Mn2MgSi4O12 (C2) by r2SCAN+U -> Curie temperature 12 K, mean field temperature 20 K, Curie Weiss temperature 2.6 K, magnon bandwidth 5.0 meV
BiMnWO6 (Cc) by r2SCAN+U -> Curie temperature 6.1 K, mean field temperature 11 K, Curie Weiss temperature 11 K, magnon bandwidth 3.1 meV, spin wave stiffness 4.1 meV Å², exchange stiffness 0.06 pJ/m
MoPaSrO6 (P-31c) by DFT (r2SCAN) -> Curie temperature 16 K, mean field temperature 20 K, Curie Weiss temperature 20 K, magnon bandwidth 14 meV, spin wave stiffness 55 meV Å², exchange stiffness 0.16 pJ/m
TiCaRbBr6 (C2/c) by r2SCAN+U+rVV10 -> Curie temperature 0.53 K, mean field temperature 1.0 K, Curie Weiss temperature 1.0 K, magnon bandwidth 1.4 meV
Be12Cr (I4/mmm) by DFT (r2SCAN) -> Curie temperature 968 K, mean field temperature 1270 K, Curie Weiss temperature 1270 K, magnon bandwidth 548 meV [experiment: Curie temperature = 50 K (tetragonal MoBe12 type)]
TiCr2Tl2Se6 (C2/m) by r2SCAN+rVV10 -> Curie temperature 29 K, mean field temperature 119 K, Curie Weiss temperature 119 K, magnon bandwidth 38 meV
MnCs3Cl7 (P4/mbm) by r2SCAN+U+rVV10 -> Curie temperature 14 K, mean field temperature 33 K, Curie Weiss temperature 33 K, magnon bandwidth 11 meV
Ni3Nb2Si (R-3m) by DFT (r2SCAN) -> Curie temperature 395 K, mean field temperature 499 K, Curie Weiss temperature 489 K, magnon bandwidth 671 meV
WCrF6 (R-3) by r2SCAN+U -> Curie temperature 25 K, mean field temperature 32 K, Curie Weiss temperature -19 K, magnon bandwidth 6.2 meV
ReTlBr6 (C2/c) by DFT (r2SCAN) -> Curie temperature 210 K, mean field temperature 270 K, Curie Weiss temperature 270 K, magnon bandwidth 113 meV
Zr4CrBi2 (I4/mcm) by DFT (r2SCAN) -> Curie temperature 411 K, mean field temperature 692 K, Curie Weiss temperature 692 K, magnon bandwidth 323 meV
HgCr2S4 (Fd-3m) by DFT (r2SCAN) -> Curie temperature 117 K, mean field temperature 245 K, Curie Weiss temperature 245 K, magnon bandwidth 67 meV, spin wave stiffness 32 meV Å², exchange stiffness 0.57 pJ/m [experiment: Curie-Weiss temperature = 137 K (spinel)]
CoSiF6·6H2O (P-1) by r2SCAN+U+rVV10 -> Curie temperature 0.15 K, mean field temperature 0.22 K, Curie Weiss temperature 0.22 K, magnon bandwidth 0.076 meV, spin wave stiffness 0.21 meV Å², exchange stiffness 0.00 pJ/m [experiment: CoSiF6(H2O)6 (low-temperature modification): Curie-Weiss temperature = -0.15 K (in the basal plane, fit 1.3-4.2 K, perpendicular to hexagonal axis of room-temperature form, magnetic susceptibility)]
TiBr3 (P-1) by r2SCAN+U+rVV10 -> Curie temperature 8.5 K, mean field temperature 15 K, Curie Weiss temperature 15 K, magnon bandwidth 12 meV, spin wave stiffness 17 meV Å², exchange stiffness 0.06 pJ/m
RhCr2V3 (P4/mmm) by DFT (r2SCAN) -> Curie temperature 1260 K, mean field temperature 1930 K, Curie Weiss temperature -3630 K, magnon bandwidth 788 meV
BaOsF6 (R-3) by DFT (r2SCAN) -> Curie temperature 5.4 K, mean field temperature 7.3 K, Curie Weiss temperature 7.3 K, magnon bandwidth 3.4 meV, spin wave stiffness 8.1 meV Å², exchange stiffness 0.06 pJ/m
NaCu(CO3)2 (R-3) by DFT (r2SCAN) -> Curie temperature 98 K, mean field temperature 190 K, Curie Weiss temperature 190 K, magnon bandwidth 73 meV, spin wave stiffness 52 meV Å², exchange stiffness 0.41 pJ/m
PtPd4 (I4/m) by DFT (r2SCAN) -> Curie temperature 460 K, mean field temperature 561 K, Curie Weiss temperature 560 K, magnon bandwidth 993 meV
Sn2La4As (I-42d) by DFT (r2SCAN) -> Curie temperature 47 K, mean field temperature 54 K, Curie Weiss temperature 54 K
AcIrF7 (P21) by DFT (r2SCAN) -> Curie temperature 4.5 K, mean field temperature 6.4 K, Curie Weiss temperature 6.4 K, magnon bandwidth 6.5 meV, spin wave stiffness 15 meV Å², exchange stiffness 0.04 pJ/m
MnBaAsO6 (P312) by DFT (r2SCAN) -> Curie temperature 216 K, mean field temperature 316 K, Curie Weiss temperature 316 K, magnon bandwidth 124 meV